DFT results

Calculations on HgSe2Zn in I-42d, tetragonal with WC yield a unit cell volume of 414.1 Å³ and a number of atoms in the cell of 16.